First-principles data

La2SnO (P4/nmm) was studied in r2SCAN+rVV10, where its cell volume (Z = 2) equals 210.6 Å³. Within rev-vdW-DF2, WMoS4 (No. 187) is found to have a cell volume of 107.5 Å³, a number of formula units Z of 1 and a volume per atom of 17.91 Å³. Sb2Te5 (No. 43) was studied in HSE06, where its cell volume equals 2587 Å³ and its number of atoms in the cell equals 56. Within r²SCAN, Li4ZnBeO4 (No. 121) is found to have a cell volume (Z = 2) of 167.2 Å³. Within MACE-MPA-0 (machine-learned potential), Mg4HfGe3O12 (No. 2) is found to have a cell volume (20 atoms) of 200.7 Å³. Within r²SCAN, Li2TlGaSe4 (No. 82) is found to have a cell volume of 405.2 Å³ and a number of formula units Z of 2. Within PBEsol, Fe3Co2 (No. 139) is found to have a cell volume (Z = 2) of 109.5 Å³. ScGa2BN4 (P3m1) was studied in MACE-MPA-0 (machine-learned potential), where its cell volume equals 86.81 Å³ and its number of atoms in the cell equals 8. Within r²SCAN, Co5Al (P4/mmm) is found to have a cell volume (Z = 1) of 67.27 Å³. Within PET-MAD-S 1.6 (machine-learned potential), Li2TaNbO6 (R3) is found to have a cell volume (hexagonal axes) of 315.0 Å³ and a number of atoms in the cell of 30. Within r²SCAN, Cs4Si3S3 (Fmm2) is found to have a cell volume of 1433 Å³ and a number of atoms in the cell of 40. Tl6W2TeO18 (No. 136) was studied in r2SCAN+rVV10, where its cell volume (Z = 2) equals 715.5 Å³. Within r²SCAN, SrCd(TeO3)2 (No. 1) is found to have a cell volume (10 atoms) of 160.0 Å³ and a volume per atom of 16.00 Å³. LaLu5Ru4Ni2 (No. 139) was studied in r2SCAN+rVV10, where its cell volume equals 440.2 Å³ and its number of atoms in the cell equals 24. Within r²SCAN, NbTi3Si2Ge2 (No. 47) is found to have a cell volume (8 atoms) of 124.6 Å³. CoPt2Cu (No. 123) was studied in EAM (force field), where its cell volume equals 51.41 Å³ and its number of atoms in the cell equals 4. MgGeP2 (magnesium germanium phosphide) (No. 122) was studied in PBEsol, where its cell volume (16 atoms) equals 350.6 Å³. PtFe (No. 166) was studied in EAM (force field), where its cell volume (hexagonal axes) equals 75.82 Å³ and its number of atoms in the cell equals 6. NbVS3 (P321) was studied in r2SCAN+rVV10, where its cell volume equals 342.8 Å³, its number of atoms in the cell equals 20 and its volume per atom equals 17.14 Å³. rhombohedral Bi2Se3 (R-3m) was studied in r2SCAN+D4, where its cell volume (hexagonal axes) equals 440.2 Å³, its number of formula units Z equals 3 and its volume per atom equals 29.34 Å³. Within r2SCAN+U+rVV10, PbVO3 (No. 99) is found to have a cell volume of 66.10 Å³ and a number of atoms in the cell of 5. V2CS2 (No. 166) was studied in r2SCAN+rVV10, where its cell volume (hexagonal axes, Z = 3) equals 205.3 Å³ and its volume per atom equals 13.69 Å³. Within r²SCAN, CoB (cobalt monoboride) (No. 141) is found to have a cell volume (Z = 8) of 122.3 Å³. Within PBEsol, Au2Si (No. 225) is found to have a cell volume of 210.6 Å³, a number of formula units Z of 4 and a volume per atom of 17.55 Å³.